Computed values

1. hexagonal intermetallic Zr6MnAu2 in P-62m: r2SCAN meta-GGA optical absorption per unit volume of a small spherical particle in water between 400 and 700 nm 15 μm²/μm³, optical absorption per unit volume of a small spherical particle in water between 700 and 1350 nm 5.1 μm²/μm³
2. W5Mo in C2/m: r2SCAN meta-GGA optical absorption per unit volume of a small spherical particle in water between 400 and 700 nm 10 μm²/μm³, optical absorption per unit volume of a small spherical particle in water between 700 and 1350 nm 5.5 μm²/μm³
3. tetragonal Tl2MnBr4Cl in P4/mmm: r2SCAN+U+rVV10 optical absorption per unit volume of a small spherical particle in water between 400 and 700 nm 2.4 μm²/μm³, optical absorption per unit volume of a small spherical particle in water between 700 and 1350 nm 7.3 μm²/μm³
4. tetragonal intermetallic ScTi4Pt5 in P4/mmm: r2SCAN meta-GGA optical absorption per unit volume of a small spherical particle in water between 400 and 700 nm 16 μm²/μm³, optical absorption per unit volume of a small spherical particle in water between 700 and 1350 nm 4.8 μm²/μm³
5. tetragonal intermetallic V2MoCo in P4/mmm: r2SCAN meta-GGA optical absorption per unit volume of a small spherical particle in water between 400 and 700 nm 9.0 μm²/μm³, optical absorption per unit volume of a small spherical particle in water between 700 and 1350 nm 2.6 μm²/μm³
6. orthorhombic intermetallic WMo3 in Immm: r2SCAN meta-GGA optical absorption per unit volume of a small spherical particle in water between 400 and 700 nm 9.1 μm²/μm³, optical absorption per unit volume of a small spherical particle in water between 700 and 1350 nm 4.9 μm²/μm³
7. Ca3ZnIn3Ge2 in P-62m: r2SCAN meta-GGA optical absorption per unit volume of a small spherical particle in water between 400 and 700 nm 13 μm²/μm³, optical absorption per unit volume of a small spherical particle in water between 700 and 1350 nm 3.5 μm²/μm³